Compound	Space group	Case	Theory	Result
Co8NbHf3	R3m, no. 160	j: 0.0, double counting: fixed, bands: r2scan, kelvin: 600	r²SCAN+DMFT at 600 K with J = 0 eV and a fixed double counting	magnetic-ion character at the poorer band edge in DMFT, set to 0 if gapless or if a wide band determines the gap 0.00 %
NiCoMg	Amm2, no. 38	-	PBEsol+DMFT at 600 K with a fixed double counting	magnetic-ion character at the poorer band edge in DMFT, set to 0 if gapless or if a wide band determines the gap 0.00 %; mean persistent Co moment (DMFT) 0.58 μ_B
NiCuCa2N2	Pmmm, no. 47	-	r²SCAN+DMFT at 600 K	magnetic-ion character at the poorer band edge in DMFT, set to 0 if gapless or if a wide band determines the gap 0.00 %
Fe3Co4In	P4/mmm	-	r²SCAN+DMFT at 600 K with a fixed double counting	magnetic-ion character at the poorer band edge in DMFT, set to 0 if gapless or if a wide band determines the gap 0.00 %; mean persistent Fe moment (DMFT) 2.50 μ_B
V3TaSr4O12	Im-3m, no. 229	double counting: following, bands: r2scan, kelvin: 600	r²SCAN+DMFT at 600 K	magnetic-ion character at the poorer band edge in DMFT, set to 0 if gapless or if a wide band determines the gap 0.00 %
Fe3Co3Rh2	Amm2	double counting: fixed, kelvin: 600	r²SCAN+DMFT at 600 K with a fixed double counting	magnetic-ion character at the poorer band edge in DMFT, set to 0 if gapless or if a wide band determines the gap 0.00 %
Pd5Ni	C2/m, no. 12	double counting: fixed, bands: pbesol, kelvin: 600	PBEsol+DMFT at 600 K with a fixed double counting	magnetic-ion character at the poorer band edge in DMFT, set to 0 if gapless or if a wide band determines the gap 0.00 %
Co3ScB2	P6/mmm, no. 191	double counting: fixed, kelvin: 600	r²SCAN+DMFT at 600 K with a fixed double counting	magnetic-ion character at the poorer band edge in DMFT, set to 0 if gapless or if a wide band determines the gap 0.00 %
Co9MnHf6Si2	P-3m1, no. 164	double counting: fixed, bands: pbesol, kelvin: 600	PBEsol+DMFT at 600 K with a fixed double counting	magnetic-ion character at the poorer band edge in DMFT, set to 0 if gapless or if a wide band determines the gap 0.00 %
Fe11CuAl22	P4/mmm	double counting: fixed, bands: r2scan, kelvin: 600	r²SCAN+DMFT at 600 K with a fixed double counting	magnetic-ion character at the poorer band edge in DMFT, set to 0 if gapless or if a wide band determines the gap 0.00 %
A15 Nb3Ga	Pm-3n	double counting: fixed, bands: pbesol, kelvin: 600	PBEsol+DMFT at 600 K with a fixed double counting	magnetic-ion character at the poorer band edge in DMFT, set to 0 if gapless or if a wide band determines the gap 0.00 %
Ir3Sr2O8	R-3m, no. 166	double counting: following, bands: pbesol, kelvin: 600	PBEsol+DMFT at 600 K	magnetic-ion character at the poorer band edge in DMFT, set to 0 if gapless or if a wide band determines the gap 0.00 %
ε-CoSi	-	double counting: fixed, bands: pbesol, kelvin: 600	PBEsol+DMFT at 600 K with a fixed double counting	magnetic-ion character at the poorer band edge in DMFT, set to 0 if gapless or if a wide band determines the gap 0.00 %
VSe2	Pa-3, no. 205	double counting: following, bands: r2scan, kelvin: 600	r²SCAN+DMFT at 600 K	magnetic-ion character at the poorer band edge in DMFT, set to 0 if gapless or if a wide band determines the gap 46 %
CuPd3Ni4	P4mm, no. 99	-	PBEsol+DMFT at 600 K with a fixed double counting	magnetic-ion character at the poorer band edge in DMFT, set to 0 if gapless or if a wide band determines the gap 0.00 %
GaBe4Co	F-43m, no. 216	double counting: fixed, bands: pbesol, kelvin: 600	PBEsol+DMFT at 600 K with a fixed double counting	magnetic-ion character at the poorer band edge in DMFT, set to 0 if gapless or if a wide band determines the gap 0.00 %
FeGa	P4/mmm	double counting: fixed, kelvin: 600	r²SCAN+DMFT at 600 K with a fixed double counting	magnetic-ion character at the poorer band edge in DMFT, set to 0 if gapless or if a wide band determines the gap 0.00 %
TiSc2Na2KSe6	P31m, no. 157	-	PBEsol+DMFT at 600 K with a fixed double counting	magnetic-ion character at the poorer band edge in DMFT, set to 0 if gapless or if a wide band determines the gap 0.00 %
Fe4MnHf	F-43m, no. 216	-	PBEsol+DMFT at 600 K with a fixed double counting	magnetic-ion character at the poorer band edge in DMFT, set to 0 if gapless or if a wide band determines the gap 0.00 %
AlGa2Fe6	C2/m, no. 12	-	r²SCAN+DMFT at 600 K with a fixed double counting	magnetic-ion character at the poorer band edge in DMFT, set to 0 if gapless or if a wide band determines the gap 0.00 %; mean persistent Fe moment (DMFT) 1.52 μ_B
Ga2V3S6	R32	double counting: fixed, bands: pbesol, kelvin: 600	PBEsol+DMFT at 600 K with a fixed double counting	magnetic-ion character at the poorer band edge in DMFT, set to 0 if gapless or if a wide band determines the gap 0.00 %
MnVYLuC3	Cm, no. 8	double counting: fixed, bands: r2scan, kelvin: 600	r²SCAN+DMFT at 600 K with a fixed double counting	magnetic-ion character at the poorer band edge in DMFT, set to 0 if gapless or if a wide band determines the gap 0.00 %
Al3CuFe2	P4/mmm, no. 123	double counting: fixed, bands: pbesol, kelvin: 600	PBEsol+DMFT at 600 K with a fixed double counting	magnetic-ion character at the poorer band edge in DMFT, set to 0 if gapless or if a wide band determines the gap 0.00 %
Cu9Mn3Sc2Sb7	P-6, no. 174	-	PBEsol+DMFT at 600 K with a fixed double counting	magnetic-ion character at the poorer band edge in DMFT, set to 0 if gapless or if a wide band determines the gap 0.00 %; mean persistent Mn moment (DMFT) 3.75 μ_B